DFT results

| crystal | symmetry | functional | result |
|---|---|---|---|
| Al$_{3}$Te$_{5}$ | Pmma, No. 51 | DFT-r2SCAN | unit cell volume (64 atoms) 2122 Å³ |
| Mg$_{3}$Y$_{2}$La | P4/mmm, No. 123 | DFT-r2SCAN | unit cell volume 173.8 Å³; number of formula units Z 1 |
| Cu$_{6}$Ca$_{2}$P$_{5}$ | I4/mmm, No. 139 | DFT-r2SCAN | unit cell volume (Z = 2) 389.0 Å³ |
| anatase-type ZrO$_{2}$ | I4$_{1}$/amd, No. 141 | r2SCAN+rVV10 | unit cell volume 171.4 Å³; number of formula units Z 4; volume per atom 14.28 Å³ |
| hexagonal WC | P-6m2 | rev-vdW-DF2 | unit cell volume (2 atoms) 20.78 Å³ |
| Bi$_{2}$O$_{2}$Se | I4/mmm, No. 139 | PET-MAD-S 1.6 (machine-learned potential) | unit cell volume (Z = 2) 185.6 Å³ |
| CuPt-ordered GaInSb$_{2}$ | - | DFT-PBE | unit cell volume (hexagonal axes) 399.3 Å³; number of formula units Z 3 |
| normal spinel Mg2SnO4 | Fd-3m | DFT-r2SCAN | unit cell volume 629.8 Å³; number of formula units Z 8; volume per atom 11.25 Å³ |